| Crystal | Space group | Method | Result |
|---|---|---|---|
| tetragonal Ca2TeO | P4/mmm | hybrid DFT (HSE06) | unit-cell volume 98.92 Å³; number of formula units Z 1 |
| monoclinic ZnAu2F8 | P2_1/c | DFT (r2SCAN) | unit cell volume (Z = 2) 308.2 Å³ |
| monoclinic Ba3Ag2Sn2 | C2/m | PET-OMat-S (machine-learned potential) | unit cell volume (14 atoms) 511.5 Å³ |
| monoclinic LiHg2TlSe2O2 | C2 | hybrid DFT (HSE06) | unit cell volume (Z = 2) 333.2 Å³ |